Simulation summary

[MACE-MPA-0 (machine-learned potential)] TaW (Cmme): cell volume V (8 atoms) = 137.0 Å³